TlPrMo2O8 (P4/nnc), at 300 K by DFT-r2SCAN → wavenumber below which modes carry 50% of the heat in a polycrystal with 100 nm grains 93 cm^-1, wavenumber below which modes carry 90% of the heat in a polycrystal with 100 nm grains 319 cm^-1